Computed values

Q: What does r²SCAN+U give for monoclinic Ac3MnGa2O9 (C2/m)?
A: The per-atom electron population of the occupied Mn(3d) states is 4.9, the occupied Mn 3d band center relative to the valence band maximum is -4.27 eV, the per-atom electron population of the occupied Ga(4s) states is 0.4, the occupied Ga 4s band center relative to the valence band maximum is -7.54 eV, the per-atom electron population of the occupied Ga(4p) states is 0.7 and the occupied Ga 4p band center relative to the valence band maximum is -5.39 eV.

Q: What does r²SCAN+rVV10 give for orthorhombic BaLaAgSe3 (Cmcm)?
A: The nearest-neighbour Ag–Se distance is 2.63 angstrom, the nearest-neighbour La–Se distance is 3.00 angstrom and the nearest-neighbour Ba–Se distance is 3.24 angstrom.

Q: What does r²SCAN with HSE06 band edges give for a La substitutional on Ba (La_Ba) in trigonal Ba3P6O6N8 (P-3) (Wyckoff position 1a (0, 0, 0)) (remark: further charges may be stable)?
A: The transition level (+/−) above Ev is 3.46 eV and the transition level (+/−) below Ec is 2.56 eV.

Task: estimate the PET-OMAD-S (machine-learned potential) result for Hf3TiIn (Imm2).
Answer: cell volume per atom 21 Å^3/atom

Task: estimate the r2SCAN result for hexagonal Cr2MoCN2 (P6_3/mmc).
Answer: incompressibility 276 GPa

As measured, Pb2Nb2O3(SeO3)4 (monoclinic) has a band gap of 3.15 eV.
Q: What does PBE give for monoclinic Pb2Nb2O3(SeO3)4 (C2/c)?
A: The calculated electronic band gap is 2.8 eV.

Q: What does r2SCAN give for hexagonal Cd3ZnCr8S16 (P6_3mc)?
A: The shear modulus is 37 GPa and the Young's modulus of elasticity is 97 GPa.

Q: What does r2SCAN give for tetragonal SrNi2Al9 (I4_1/amd)?
A: The unscreened Drude plasma frequency ħω_p is 3.34 eV, the smallest principal value of unscreened ħω_p is 2.82 eV, the lowest-energy plasmon is 15.31 eV, the plasmonic quality factor −ε1/ε2 at 633 nm is 0.35, the solar absorptance at zero transmittance is 31 % and the daylight transmission at 10 nm thickness is 16 %.

Task: estimate the PBEsol result for hexagonal Li2NbVS4 (P-6m2).
Answer: electron effective mass 0.88 mₑ

Q: What does r²SCAN+rVV10 give for Ta2Ni3PdAu2 (Ibam) (Ibam order with 25% unlike pairs)?
A: The density of electronic states g(E) within roughly 0.4 eV on either side of the Fermi level is 0.659 states/eV per atom.

Task: estimate the r²SCAN+rVV10 result for rhombohedral Nd7AsBr12 (R-3).
Answer: main component Vzz of the EFG tensor at As 1.02 ×10²¹ V/m², ηQ(As) 0.00, magnitude of the As quadrupole coupling constant 7.68 MHz and highest zero-field quadrupole resonance frequency of the As nuclei 3.84 MHz

Q: What does rVV10 give for rhombohedral COSe (R3m)?
A: The lowest zone-center optical phonon frequency (negative if imaginary) is 89.80 cm-1.